Computed values

r2SCAN meta-GGA gives monoclinic Ga7Zn (Pm) a volume of the unit cell (8 atoms) of 150.9 Å³. r2SCAN meta-GGA predicts that trigonal O9Ru2Sr4 (P321) has a conventional cell volume of 654.3 Å³ and a number of formula units Z of 3. DFT-LDA gives orthorhombic AlLu2Ni2 (Immm) a unit cell volume of 164.9 Å³ and a number of atoms in the cell of 10. r2SCAN meta-GGA gives Hf2InC (R3m) a volume of the unit cell (hexagonal axes, 12 atoms) of 211.4 Å³ and a volume per atom of 17.61 Å³. r2SCAN meta-GGA gives monoclinic sodium trihydrogen selenite (P21/c) a unit cell volume (Z = 2) of 285.8 Å³. r²SCAN+rVV10 predicts that KTaF6 (F-43m) has a volume of the unit cell of 566.1 Å³, a number of formula units Z of 4 and a volume per atom of 17.69 Å³. rev-vdW-DF2 gives Pd5Ge2Si3 (P4/mmm) a unit-cell volume (10 atoms) of 151.4 Å³ and a volume per atom of 15.14 Å³. r2SCAN meta-GGA predicts that tetragonal CuNb2Ru (I4/mmm) has a unit-cell volume of 121.8 Å³ and a number of formula units Z of 2. DFT (PBEsol) predicts that rhombohedral Br6CaKNaSr (R3) has a volume of the unit cell (hexagonal axes) of 1021 Å³ and a number of formula units Z of 3. DFT (PBEsol) predicts that tetragonal Al3In2N7Sc2 (I4/mmm) has a cell volume V (Z = 2) of 295.5 Å³ and a volume per atom of 10.55 Å³. HSE06 hybrid DFT predicts that tetragonal Co2MnPt (P4/mmm) has a unit cell volume of 54.91 Å³ and a number of formula units Z of 1. DFT (PBEsol) predicts that cubic germanium(IV) oxide (Pa-3) has a unit cell volume (12 atoms) of 104.6 Å³. DFT (PBE) predicts that rhombohedral Mo6SbTe8 (R-3) has a conventional cell volume (hexagonal axes, 45 atoms) of 1154 Å³. r2SCAN meta-GGA predicts that Th2CeO6 (Immm) has a conventional cell volume (Z = 2) of 256.4 Å³. DFT (PBEsol) predicts that hexagonal AlC2InTi4 (P-6m2) has a volume of the unit cell of 113.2 Å³ and a number of formula units Z of 1. r2SCAN meta-GGA gives Mo5B3 (I4/mcm) a unit cell volume of 375.7 Å³ and a number of formula units Z of 4. DFT (PBEsol) gives rhombohedral Al2CZn (R-3m) a volume of the unit cell (hexagonal axes) of 173.8 Å³, a number of atoms in the cell of 12 and a volume per atom of 14.48 Å³. PET-OMat-S (machine-learned potential) gives GaAlP2 (Pmc21) a cell volume V of 167.1 Å³, a number of formula units Z of 2 and a volume per atom of 20.89 Å³. Stillinger-Weber (force field) predicts that zinc blende ZnS has a cell volume (Z = 4) of 158.0 Å³ and a volume per atom of 19.75 Å³. MACE-MPA-0 (machine-learned potential) gives Pt5GeP (P4/mmm) a conventional cell volume of 109.1 Å³, a number of atoms in the cell of 7 and a volume per atom of 15.58 Å³. DFT (PBEsol) gives orthorhombic Cd2CuMg (Fmmm) a volume of the conventional unit cell (Z = 4) of 279.8 Å³ and a volume per atom of 17.48 Å³. SevenNet-0 (machine-learned potential) gives monoclinic Ag3Bi2InO6 (C2/m) a cell volume (24 atoms) of 424.3 Å³ and a volume per atom of 17.68 Å³. DFT (PBE) gives InAlN2 (P-6m2) a unit cell volume of 51.82 Å³ and a number of atoms in the cell of 4. r2SCAN meta-GGA predicts that TaIBr4 (Pmmn) has a unit-cell volume (12 atoms) of 502.9 Å³.